DFT results

Q: What does r2SCAN with HSE06 band edges give for a C vacancy defect in Mg2C3 (space group Pnnm) (Wyckoff site 4g, x = 0.21, y = 0.88, z = 0, growth conditions minimizing the defect's E_form)?
A: The defect formation energy E^f for a mid-gap Fermi level is 2.01 eV.

Q: What does r2SCAN with HSE06 band edges give for Li on Be's site in Zn3BeSe4 (space group P-43m) (in the growth that favours it most) (remark: further charges may be stable)?
A: The defect formation energy E^f for a mid-gap Fermi level is -0.34 eV.

Task: estimate the r2SCAN with HSE06 band edges result for Ga replacing Ge in alpha-PbO2-type GeO2 (under the most favorable growth conditions for the defect) (remark: further charges may be stable).
Answer: defect formation energy E^f for a mid-gap Fermi level 1.01 eV

Task: estimate the r2SCAN+rVV10 with HSE06 band edges result for Cl replacing O in C11H10O3 (space group P21) (2a site at x = 0.13, y = 0.5, z = 0.02, in equilibrium with the competing phases the host would decompose into).
Answer: defect formation energy E^f for a mid-gap Fermi level 0.37 eV

Q: What does r2SCAN with HSE06 band edges give for Cu vacancy in AgCuHgSiSe4 (space group I-4) (in the growth that favours it most)?
A: The defect formation energy E^f for a mid-gap Fermi level is 0.32 eV.

Q: What does r2SCAN+rVV10 with HSE06 band edges give for F on Se's site in Ca2Bi2Se5 (space group P-3m1) (site 2d at 1/3 2/3 0.8, in the growth that favours it most) (remark: further charges may be stable)?
A: The defect formation energy E^f for a mid-gap Fermi level is 1.17 eV.

Q: What does r2SCAN with HSE06 band edges give for In replacing Sn in Ba3Sn2 (space group P43212) (under the most favorable growth conditions for the defect)?
A: The defect formation energy E^f for a mid-gap Fermi level is 0.52 eV.

Q: What does r2SCAN with HSE06 band edges give for Li on Be's site in Cu2BeSiSe4 (space group I-42m) (in the growth that favours it most)?
A: The defect formation energy E^f for a mid-gap Fermi level is -0.39 eV.